{"compound": "In2 Ir1", "space_group": "P4/mmm", "method": "r2SCAN-L", "cell volume [Å³]": 62.45, "number of formula units Z": 1, "volume per atom [Å³]": 20.82}
{"compound": "Cr1 O6 Sr1 Te1", "space_group": "C2", "method": "r2SCAN+U", "cell volume [Å³]": 244.8, "number of atoms in the cell": 18, "volume per atom [Å³]": 13.60}
{"compound": "Ca1 I3 La1 Te1", "space_group": "P2_1/m", "method": "r2SCAN+rVV10", "cell volume (Z = 2) [Å³]": 465.5, "volume per atom [Å³]": 38.79}
{"compound": "Ga2 N4 Sn1 Zn1", "space_group": "Pmm2", "method": "vdW-DF2", "cell volume [Å³]": 110.0, "number of atoms in the cell": 8}
{"compound": "Heusler Co2MnSb", "method": "r2SCAN", "cell volume [Å³]": 213.1, "number of formula units Z": 4, "volume per atom [Å³]": 13.32}
{"compound": "ordered Hg0.375Mg0.625S0.875Se0.125", "space_group": "P3m1", "method": "r2SCAN", "cell volume (16 atoms) [Å³]": 389.1}
{"compound": "Li5GaF8", "space_group": "P4332", "method": "r2SCAN", "cell volume (56 atoms) [Å³]": 548.2}
{"compound": "Mo5 Nb1", "space_group": "P2/m", "method": "r2SCAN", "cell volume [Å³]": 95.86, "number of atoms in the cell": 6}
{"compound": "Ba1 Be1 Te2", "space_group": "I4/mcm", "method": "r2SCAN+rVV10", "cell volume (Z = 4) [Å³]": 467.4}
{"compound": "rutile niobium(IV) oxide", "method": "r2SCAN", "cell volume [Å³]": 70.62, "number of atoms in the cell": 6}
{"compound": "Au5 Ti1", "space_group": "Cmmm", "method": "r2SCAN", "cell volume [Å³]": 207.7, "number of atoms in the cell": 12, "volume per atom [Å³]": 17.31}
{"compound": "W3Al", "space_group": "Pm-3n", "method": "rVV10", "cell volume [Å³]": 126.6, "number of atoms in the cell": 8}
{"compound": "GeHfO4", "space_group": "P63mc", "method": "r2SCAN", "cell volume [Å³]": 302.1, "number of atoms in the cell": 12}
{"compound": "K2 Na1 P1", "space_group": "P6_3mc", "method": "PBEsol", "cell volume (Z = 2) [Å³]": 249.5, "volume per atom [Å³]": 31.18}
{"compound": "Ta3Mn3BeSi2", "space_group": "P-62m", "method": "r2SCAN", "cell volume (9 atoms) [Å³]": 125.1}
{"compound": "Pb2 Se3 Sn1", "space_group": "Immm", "method": "MACE-MPA-0 (machine-learned potential)", "cell volume (Z = 2) [Å³]": 352.5}